Simulation summary

Formula & Space group & Method & Fraction of the positive contribution to thermal expansion canceled by modes with negative Grüneisen parameters at 300 K (r2SCAN) [%] \\
\hline
PmNbO4 & C2/c & DFT (r2SCAN) & 1 \\